Calculated properties

We ran DFT-r2SCAN on the Rh-Pt-Zn compound Rh₂PtZn (space group Cm) and found that its distance to the convex hull is 70 meV atom⁻¹, its cohesive energy of the solid is 4.75 eV per atom, its electronic density of states at the Fermi level N(E_F) is 0.82 per eV per atom, its band value of the electronic specific heat coefficient is 7.72 mJ/(mol K²), its mass per unit volume is 13.79 g/cm^3 and its formation energy with SOC is -0.242 eV per atom. We ran PBEsol+DMFT on the Ta-Nb-Ir compound TaNbIr₆ (space group P6̄m2) (superlattice period 1 + 1) and found that its electronic specific heat coefficient is 6.320 mJ/(mol K²).